DFT results

With DFT (r2SCAN), we obtain for MgHg$_6$Se$_5$Te$_2$ (R3m, #160) a lowest optical phonon at the zone centre (negative if imaginary) of 13.52 cm⁻¹.